First-principles data

Calculations on LiScIrAs (F-43m) with MACE-MPA-0 (machine-learned potential) yield a volume of the conventional unit cell of 243.3 Å³ and a number of formula units Z of 4.